Simulation summary

compound  space group  method  result  measured
ZrBeB  I4_1md  PBEsol, quasi-harmonic to first order, at constant pressure  heat capacity at constant pressure at 300 K by PBEsol 55.5 J/(mol K)  -
AlB2-type TaB2  P6/mmm  PET-OMAD-S (machine-learned potential)  mean linear thermal expansion coefficient at 300 K 6.714 10⁻⁶/K; mean Grüneisen parameter at 300 K 1.745; heat capacity at constant pressure at 300 K 50.82 J/(mol K); entropy at 298.15 K 48.57 J/(mol K)  linear thermal expansion coefficient 8.5 10⁻⁶/K, heat capacity 48.12 J/(mol K) (298.15 K), standard entropy 44.4 J/(mol K) (298 K)